DFT results

* SnMgCa3Te5 (R3m, #160): r²SCAN total magnetic moment 0.00 μB per formula unit
* KNdTe4 (P4/nbm): HSE06 (remark: 4f moments left out) net magnetic moment 0.00 μB/formula unit
* Ca4Ga5As (R-3m): r²SCAN total magnetic moment 0.00 μB per formula unit
* IrCu2Sr2O5 (I4/mmm, #139): r²SCAN total magnetic moment 0.00 μB per formula unit
* ZnSc3C4 (Immm, #71): GGA-PBE total magnetic moment 0.00 μB/formula unit
* Fe2Mn3Si3 (P63/mcm, #193): r²SCAN magnetic moment per formula unit 12.92 μB
* VMnCuO4 (P-1, #2): r2SCAN+U magnetic moment 0.00 μB per formula unit
* Ir3MnO8 (R-3m, #166): rev-vdW-DF2+SOC (remark: another spin order may be lower) magnetic moment 2.43 μB/formula unit
* K2NiF4-type FeSr2O4: r²SCAN (remark: the magnetic order is undecided) total magnetic moment 3.80 μB/formula unit
* Fe2Li2Si4O11 (P-1, #2): r2SCAN+U (remark: the magnetic order is undecided) total magnetic moment 8.00 μB per formula unit
* Ti2TaB4Bi (Pmmn, #59): r2SCAN+rVV10 magnetic moment 0.00 μB per formula unit
* Mn2NaCsAs2 (P4mm, #99): r²SCAN net moment per formula unit 0.00 μB
* Pd3IBr5 (P1): HSE06+D3 total spin moment per formula unit 0.00 μB
* Ba2PtTe (R-3m): r2SCAN+rVV10 magnetic moment 0.00 μB/formula unit
* Mg4SbTe2Br (I-42m, #121): r2SCAN+rVV10 magnetic moment 0.00 μB/formula unit
* Co8SiGe3 (P-6m2): r²SCAN (remark: another spin order may be lower) total magnetic moment 7.98 μB per formula unit
* Pb31GeSe32 (R3m, #160): LDA total spin moment per formula unit 0.00 μB
* RuNbB3 (Cmcm, #63): GGA-PBEsol magnetic moment 0.00 μB per formula unit
* FeRbCs2O3 (P213, #198): r²SCAN magnetic moment 0.00 μB per formula unit
* Ni2KP2 (P4/mmm, #123): r2SCAN+rVV10 magnetic moment 1.14 μB/formula unit
* Sn8TlBe7As16 (I-4, #82): r²SCAN magnetic moment 0.00 μB per formula unit
* Be2SiO4 (Pnnm, #58): r²SCAN total magnetic moment 0.00 μB per formula unit
* ZnNiV6 (Pm-3, #200): r²SCAN (remark: the magnetic order is undecided) magnetic moment 0.00 μB per formula unit
* orthorhombic YLaO3 (Pnma, #62): GGA-PBE magnetic moment 0.00 μB per formula unit